Computed values

Crystal & Space group & Method & Result \\
\hline
HfRhRuZn & Pmmm & r²SCAN & Fermi-level DOS projected onto Hf 5d orbitals (per eV per Hf atom) 0.35; Fermi-level DOS projected onto Ru 4d orbitals (per eV per Ru atom) 0.71; Fermi-level DOS projected onto Rh 4d orbitals (per eV per Rh atom) 0.33; Fermi-level DOS projected onto Zn 3d orbitals (per eV per Zn atom) 0.020 \\
FeNi$_3$ & Pmmm & r²SCAN & g(E$_F$) 0.74 per eV per atom \\